First-principles data

We ran r²SCAN on ilmenite MgO3Sn and found that its magnetic moment per formula unit is 0.00 μB.
We ran HSE06 on Y3MnFeSb3O14 [R-3m] (remark: another spin order may be lower) and found that its net moment is 9.00 μB/formula unit.
We ran r²SCAN on CaCuFSe [P4/nmm, no. 129] and found that its net moment is 0.00 μB/formula unit.
When LaMnON [R-3m] is calculated with r²SCAN, the net moment is 0.00 μB/formula unit.
We ran r²SCAN on CrMnO2 [C2/c, no. 15] and found that its net magnetic moment is 1.0 μB/formula unit.
When Mo2InGaO6 [Pm] is calculated with HSE06 (remark: another spin order may be lower), the magnetic moment per formula unit is 4.0 μB.
When Ba4YPu3O12 [Im-3m] is calculated with r²SCAN, the total magnetic moment per formula unit is 0.00 μB.
We ran r²SCAN on ScHf8TiN12 [C2/m] and found that its total spin moment per formula unit is 0.00 μB.
We ran optB86b-vdW on BiIn2Te4 [R-3m] and found that its total spin moment is 0.00 μB per formula unit.
We ran PBEsol on Ge2La2Pd [I41md, no. 109] and found that its magnetic moment per formula unit is 0.00 μB.
When B2CsF7 [P1, no. 1] is calculated with r2SCAN0, the total spin moment per formula unit is 0.00 μB.
When Nd3Rh3Si [C2/m, no. 12] is calculated with r²SCAN (remark: 4f moments left out), the net moment is 0.00 μB/formula unit.
We ran r2SCAN+U on KMnBr3 [Pnma] (remark: the magnetic order is undecided) and found that its total spin moment is 0.00 μB/formula unit.
When La6O12W [R-3, no. 148] is calculated with HSEsol, the net magnetic moment is 0.00 μB per formula unit.
We ran r²SCAN on Zr3Ga2N2 [P-6m2] and found that its magnetic moment per formula unit is 0.00 μB.
When C14H10MnN6Ni [C2/m, no. 12] is calculated with r2SCAN+rVV10, the total spin moment is 0.00 μB per formula unit.